crystal  symmetry  method  result
hexagonal CuSi  #194  DFT (LDA)  volume of the unit cell (4 atoms) 65.10 Å³; volume per atom 16.27 Å³
monoclinic MgPb5SSe5  #10  hybrid DFT (HSE06)  volume of the unit cell 329.7 Å³; number of atoms in the cell 12
tetragonal NaIn2SbTe2  #119  CAM-B3LYP  volume of the unit cell 446.5 Å³; number of atoms in the cell 12; volume per atom 37.21 Å³
orthorhombic LiSrSn2  #63  DFT (r2SCAN)  volume of the unit cell (Z = 4) 432.5 Å³; volume per atom 27.03 Å³
AgCu  P63/mmc  PET-OMat-S (machine-learned potential)  volume of the unit cell (4 atoms) 67.99 Å³
tetragonal TaAu3  #123  DFT (r2SCAN)  volume of the unit cell (4 atoms) 69.91 Å³; volume per atom 17.48 Å³
tetragonal CaO2  #139  PBE+D4  volume of the unit cell 73.95 Å³; number of atoms in the cell 6; volume per atom 12.32 Å³
tetragonal Li2MgZrO4  #119  DFT (r2SCAN)  volume of the unit cell (Z = 2) 158.2 Å³; volume per atom 9.890 Å³
rock-salt GaP  Fm-3m  DFT (r2SCAN)  volume of the unit cell (8 atoms) 133.9 Å³
monoclinic WSiO4  #9  r²SCAN+U  volume of the unit cell (Z = 4) 254.4 Å³; volume per atom 10.60 Å³
Cd2In6Sn2AsP9  P1  r²SCAN+rVV10  volume of the unit cell 512.4 Å³; number of atoms in the cell 20
orthorhombic WMo2  #69  DFT (r2SCAN)  volume of the unit cell 188.9 Å³; number of atoms in the cell 12